At the r2SCAN+rVV10 level, Cd3 Cl2 Te2 (P4$_2$/nmc) shows a volume of the unit cell of 421.7 Å³, a number of atoms in the cell of 14 and a volume per atom of 30.12 Å³.
At the LDA level, CdI2-type SiS2 (P-3m1) shows a volume of the unit cell of 52.16 Å³ and a number of formula units Z of 1.
At the rigid-ion Morse (force field) level, anatase-type ZrO2 (I41/amd) shows a volume of the unit cell of 171.0 Å³ and a number of formula units Z of 4.
According to r2SCAN+U, TlBa2CuHgO5 (I4mm) has a volume of the unit cell (20 atoms) of 352.0 Å³.
At the MACE-MPA-0 (machine-learned potential) level, Ge1 Ti1 W1 (P$\bar{6}$2m) shows a volume of the unit cell of 142.2 Å³ and a number of formula units Z of 3.
At the TM level, Au4 Ga1 Hg3 Mg4 (P$\bar{4}$3m) shows a volume of the unit cell of 258.0 Å³ and a number of formula units Z of 1.
According to r²SCAN, C3 Ga2 Zr5 (R$\bar{3}$m) has a volume of the unit cell (hexagonal axes, 30 atoms) of 487.2 Å³.
According to r²SCAN, Ir6 Mg1 Si4 (P$\bar{6}$m2) has a volume of the unit cell (11 atoms) of 158.0 Å³.
According to r2SCAN+rVV10, Au1 Br3 Rb1 (C2/m) has a volume of the unit cell (Z = 4) of 652.0 Å³ and a volume per atom of 32.60 Å³.
At the SevenNet-l3i5+D3(BJ) (machine-learned potential) level, cubic potassium cadmium fluoride (Pm$\bar{3}$m) shows a volume of the unit cell (5 atoms) of 87.46 Å³.
According to r²SCAN, Pt2Si (I4/mmm) has a volume of the unit cell of 92.64 Å³, a number of atoms in the cell of 6 and a volume per atom of 15.44 Å³.
At the PET-OMAD-S+D3(BJ) (machine-learned potential) level, Ga2 Se4 Te1 (C2/m) shows a volume of the unit cell of 330.2 Å³ and a number of formula units Z of 2.
At the SevenNet-0 (machine-learned potential) level, Ca1 F6 Os1 (R$\bar{3}$m) shows a volume of the unit cell (hexagonal axes) of 321.4 Å³ and a number of formula units Z of 3.
According to r²SCAN, In2 Si1 Te5 (Imm2) has a volume of the unit cell (Z = 2) of 567.7 Å³ and a volume per atom of 35.48 Å³.
According to MACE-MPA-0 (machine-learned potential), InP (I4/mcm) has a volume of the unit cell (16 atoms) of 342.4 Å³.
At the GGA-PBE level, Y2Co (I4/mcm) shows a volume of the unit cell (Z = 4) of 280.8 Å³.
At the HSEsol level, Cs16LiAg7Nd8Br48 (Fm-3m) shows a volume of the unit cell of 11510 Å³ and a number of atoms in the cell of 320.
At the PW91 level, Al1 Ga1 N2 (R3m) shows a volume of the unit cell (hexagonal axes) of 136.7 Å³ and a number of formula units Z of 3.
At the GGA-PBEsol level, Fe1 Mn1 Ni5 Pt1 (P4/mmm) shows a volume of the unit cell (8 atoms) of 91.37 Å³ and a volume per atom of 11.42 Å³.
At the r2SCAN+rVV10 level, Lu1 Rb1 S2 (P$\bar{3}$m1) shows a volume of the unit cell of 103.9 Å³ and a number of atoms in the cell of 4.
At the r²SCAN level, Co4 Rh4 Si1 (I4/mmm) shows a volume of the unit cell of 224.5 Å³ and a number of formula units Z of 2.
According to GGA-PBE, Au1 Pb8 Pd1 (C222) has a volume of the unit cell (20 atoms) of 589.1 Å³.
According to PET-OMat-S (machine-learned potential), B4 N3 P1 (Pm) has a volume of the unit cell (Z = 1) of 58.68 Å³.
According to HSE, Al1 Ga4 In1 Ni6 (I4/mmm) has a volume of the unit cell of 300.2 Å³ and a number of atoms in the cell of 24.
According to r²SCAN, Co1 N4 Ta1 Zn3 (Pnma) has a volume of the unit cell (36 atoms) of 475.9 Å³.
At the r²SCAN level, Ge3 N1 Nd5 (P6$_3$/mcm) shows a volume of the unit cell of 445.1 Å³, a number of atoms in the cell of 18 and a volume per atom of 24.73 Å³.
According to r2SCAN+D3(BJ), Nb1 Pt1 Se3 Te1 (P3m1) has a volume of the unit cell of 139.6 Å³, a number of formula units Z of 1 and a volume per atom of 23.26 Å³.
At the GGA-PBEsol level, W2PtAg (Amm2) shows a volume of the unit cell (16 atoms) of 248.4 Å³.
According to r²SCAN, Si11N12 (I-43m) has a volume of the unit cell (46 atoms) of 531.8 Å³.
At the HSE level, Ca2 Mg1 O6 Te1 (R3) shows a volume of the unit cell (hexagonal axes) of 379.5 Å³, a number of formula units Z of 3 and a volume per atom of 12.65 Å³.
According to HSE06+D3, AlS (aluminum monosulfide) (P6$_3$/mmc) has a volume of the unit cell of 176.6 Å³, a number of formula units Z of 4 and a volume per atom of 22.08 Å³.
According to MS1, Ir3Si (I4/mcm) has a volume of the unit cell of 214.9 Å³ and a number of formula units Z of 4.